cubic BaF2 (space group Fm-3m) by PET-MAD-S 1.6 (machine-learned potential) → bulk modulus 61 GPa; vs experimental value: bulk modulus = 56.4 GPa (single crystal, 298 K, from single-crystal elastic constants)
Ti6AuIn(111) surface (space group #200) by GGA-PBEsol → E_surf 2.22 J/m2